Calculated properties

Crystal & Symmetry & Method & Remark & Bandgap calculated with spin–orbit coupling (SOC) [eV] \\
\hline
La4GeBi2Se & P2/m & HSE06 & - & 0.00 \\
NdPdSb & P6_3/mmc & r2SCAN & 4f levels left out & 0.00 \\
Sn4TeSeS2 & P2/m & HSE06 & - & 0.00 \\
Eu5Sn3S12 & Pmc21 & r2SCAN & - & 0.00 \\